Q: What does r²SCAN give for the (310) surface of Sc5Te4 [I4/m]?
A: The work function Φ is 3.2 eV.

Q: What does SOGGA give for a (11-20)-oriented surface of ZrCuSn [No. 186] (8.8 Å thick film)?
A: The work function Φ is 4.2 eV.

Q: What does r²SCAN+rVV10 give for a (101)-oriented surface of AgIn3As2Te2 [No. 115] (In-terminated, with As and In beneath)?
A: The work function Φ is 3.9 eV.

Task: estimate the r²SCAN+rVV10 result for a (11-26)-oriented surface of Ag2MgGeTe4 [No. 166].
Answer: work function Φ 5.1 eV

Q: What does r²SCAN give for a (111)-oriented surface of RuAl3 [No. 221]?
A: The work function Φ is 4.3 eV.

Q: What does r²SCAN+rVV10 give for a (103)-oriented surface of CdSn2As2 [No. 141]?
A: The work function Φ is 4.4 eV.

Task: estimate the r²SCAN result for the (0001) surface of 3R-AgNiO2 [R-3m] (ending in O over Ni).
Answer: work function Φ 7.6 eV

Task: estimate the r²SCAN result for a (001)-oriented surface of Pd3Be [No. 63] (Pd-terminated, with PdBe beneath).
Answer: work function Φ 4.5 eV